{"compound": "monoclinic Cd8Ag16Si7CS32", "space_group": "Cm, #8", "method": "r²SCANh", "magnetic moment [Bohr magnetons per atom]": 0.00}
{"compound": "rhombohedral InZn2Mg4", "space_group": "R-3m, #166", "method": "DFT (r2SCAN)", "wavelength of the reflectance dip [nm]": 460, "reflectance at the local minimum of the reflection spectrum [%]": 78}